First-principles data

With PBEsol+DMFT, we obtain for MoSeTe (space group P-3m1) a largest long-lived d-shell local moment in the paramagnetic state of 0.152 Bohr magnetons, a largest unscreened (instantaneous) d-shell local moment of 1.849 Bohr magnetons and a m*/m_band of 1.168.